DFT results

BaEuAg$_2$Te$_2$F$_2$ (space group P4mm, #99) | HSE06 | computed band gap E$_g$ 2.1 eV